Simulation summary

HSE06 + spin-orbit coupling predicts that the MgS1−xTex (x = 0.0625)/ZnSe heterojunction, coherently strained to (001)-oriented ZnSe has a ΔE_c (ZnSe relative to MgS0.9375Te0.0625) of -0.491 eV, a ΔE_v (MgS0.9375Te0.0625 relative to ZnSe) of -0.816 eV, a calculated E_g(MgS0.9375Te0.0625) of 3.630 eV and a calculated E_g(ZnSe) of 2.323 eV. r²SCAN gives the (023) surface of karrooite (MgTi2O5) (space group Cmcm) a valence band maximum below the vacuum level of 7.13 eV. r²SCAN gives BaAl4Sb2O12 (space group I4/m) (at 300 K) a frequency ω at which the normalized cumulative κ_L reaches 50% of 71 cm-1 and a frequency ω at which the normalized cumulative κ_L reaches 90% of 247 cm-1. r2SCAN+rVV10 shifted to the HSE06 gap predicts that UO2(H2PO2)2·H2O (space group P21/c) has a refractive index n (λ → ∞) of 1.69, an ε_inf of 2.84, a real part of the complex refractive index at 589 nm of 1.71, a birefringence in the long-wavelength limit of 0.098, a birefringence Δn at 589 nm of 0.096 and an Abbe number of 39. r²SCAN gives Ag2CdSiSe2S2 (space group C2) (at 300 K) a frequency ω at which the normalized cumulative κ_L reaches 50% of 22 cm-1 and a frequency ω at which the normalized cumulative κ_L reaches 90% of 89 cm-1. SevenNet-l3i5 (machine-learned potential) gives FePd4Ni4 (space group C2/m) (+2% biaxial strain in the (100) plane) a strain energy of 9.785 meV/atom and a half-trace of the in-plane stress tensor (compression negative) of 5.920 GPa. HSE06 predicts that Tl2Ni3S4 (space group Fmmm) has a calculated smallest direct gap of 1.53 eV, a calculated band gap including spin-orbit coupling of 1.28 eV and a calculated min. direct gap (incl. SOC) of 1.45 eV. r2SCAN with HSE06 band edges gives a titanium-on-calcium antisite defect (TiCa) in CaTi2O5 (space group Pbam) (in the growth that favours it most) (remark: further charges may be stable) a defect formation energy with E_F halfway between the VBM and CBM of -1.95 eV. r²SCAN predicts that Hf2BN (space group Cmcm) has a calculated band gap including spin-orbit coupling of 0.00 eV. r2SCAN+rVV10 with HSE06 band edges gives a cubic HfRu(110)/rhombohedral B6As(10-11) Schottky contact (remark: this method failed a lab check: a barrier's change between two metals on one substrate) an n-type Schottky barrier of 1.30 eV and a p-type Schottky barrier of 2.09 eV. PBEsol gives Rb2IBrF2 (space group Cmcm) a volume of 27.8 A^3/atom. HISS predicts that a (110) slab of BaVS3 (space group Cmc21) (23.0 Å film) (remark: doubtful) has a valence band maximum below the vacuum level of 4.66 eV. r2SCAN+rVV10 with HSE06 band edges gives C2/m NbTe2(10-1) on F-43m CdSe(110) (remark: this method failed a lab check: a barrier's change between two metals on one substrate) an n-type Schottky barrier of 0.240 eV and a p-type Schottky barrier of 1.15 eV. HSE06 gives AlBP2 (space group R3m) a calculated minimum vertical band gap of 2.408 eV. r2SCAN + spin-orbit coupling gives Ni8RhSe8 (space group Fm-3m) an orbital moment μ_L of Ni for spins parallel to the a axis of 0.015 Bohr magnetons and an orbital moment μ_L of Rh for spins parallel to the a axis of -0.004 Bohr magnetons. PBEsol predicts that SrAgF4 (space group I4/mcm) has a lowest q = 0 optical phonon frequency ν_opt (minus sign if imaginary) of 76.67 cm-1.